Computed values

| crystal | space group | case | functional | result |
|---|---|---|---|---|
| MgSn5O6 | Pmm2 | sheet, 2 layers | HSE06@PBE | calculated lowest direct band-gap energy E_dir 2.316 eV |
| BeGa2Se4 | I-4, tetragonal | - | r2SCAN | calculated E_g 2.34 eV |
| niobium monocarbide | P-6m2, hexagonal | on the lattice of NbN | r2SCAN | ρλ figure of merit for basal-plane transport 6.634 10⁻¹⁶ Ω m²; ρλ figure of merit for c-axis transport 7.633 10⁻¹⁶ Ω m² |
| FeRuO3F2 | Cc | double counting: following, kelvin: 600 | PBEsol+DMFT at 600 K | proportion of states on the magnetic ions at that gap's poorer edge 0.0 % |
| TcZnGe | P4/nmm, tetragonal | - | the learned potential PET-MAD, at its own relaxed structure and not DFT's | MLIP-relaxed volume 15.62 A^3/atom; MLIP formation energy (MLIP-relaxed structures) 0.017 eV per atom; ML-potential decomposition energy (negative if stable, all structures relaxed with the same potential) 203 meV per atom |
| NaCl-type yttrium antimonide | - | - | PBE | near-Fermi-level density of states (DOS, window half-width ≈ 0.2 eV) 0.145 states/eV per atom; Drude ħω_p (rms average over x, y and z) 2.674 eV; mean ρ_0 × λ over crystal directions 51.60 10⁻¹⁶ Ω m² |
| Re2Al | I4/mmm, tetragonal | - | r2SCAN | density ρ 15.57 g/cm³; decomposition energy ΔE_d (compound minus competing phases) -67 meV per atom; E_coh 6.53 eV per atom; N(E_F) 0.46 per eV per atom |
| Ga4SeS5 | P1, triclinic | - | PBE+D4 | directional harmonic mean hole mass ⟨1/m_h*⟩⁻¹ 0.532 mₑ |
| CsK2Ag3As2 | R-3m, rhombohedral | - | r²SCAN+rVV10 | net spin moment 0.00 μB per atom |
| CaF2-type nickel disilicide | - | - | PBE | near-Fermi-level density of states (DOS, window half-width ≈ 0.2 eV) 0.301 states/eV per atom; mean Fermi velocity ⟨v_F⟩ 6.815 10⁵ m/s |
| BaZnSbH | P3m1 | - | r2SCAN | net spin moment 0.00 μB per atom |
| BaScGeH | P-6m2, hexagonal | - | LDA | lowest optical-branch frequency at the BZ center (negative for an imaginary mode) 105.0 cm^-1 |
| Np2Zn17 | R-3m, rhombohedral | - | r2SCAN | density ρ 8.80 g/cm³; decomposition energy ΔE_d (compound minus competing phases) -43 meV per atom; E_coh 2.00 eV per atom; N(E_F) 0.26 per eV per atom |
| Ga(NH2)F2 | Imm2, orthorhombic | - | a fit to the RPA's screening (on r²SCAN's bands) | reciprocal screening length 1.37 Å⁻¹ |
| Ba3Au2 | P4/mbm | - | a learned potential, which relaxed it where DFT didn't | average atomic volume at the MLIP-relaxed geometry 35.46 A^3/atom; ML-potential formation energy at its own relaxed geometry -0.536 eV per atom; ΔE_hull from MLFF-only structural relaxation 15 meV per atom |
| NaFe2F6 | P312, trigonal | - | a learned potential, quasi-harmonic to first order, on a structure that the potential relaxed and DFT didn't | direction-averaged linear CTE at 300 K (MLIP) 21.6 ×10⁻⁶ K⁻¹; average Grüneisen parameter at 300 K from a machine-learning potential 0.88; MLIP-predicted isochoric thermal pressure coefficient at 300 K 2.42 MPa/K; α_a(300 K) from a machine-learned interatomic potential 5.5 ×10⁻⁶ K⁻¹; b-axis CTE at 300 K (ML potential) 5.5 ×10⁻⁶ K⁻¹; thermal expansion coefficient along the c axis at 300 K from a machine-learned potential 53.9 ×10⁻⁶ K⁻¹ |